Computed values

[r2SCAN meta-GGA] hexagonal ScRh₆GeP₃ in P6̄, no. 174: electronic DOS at the Fermi energy = 0.44 per eV per atom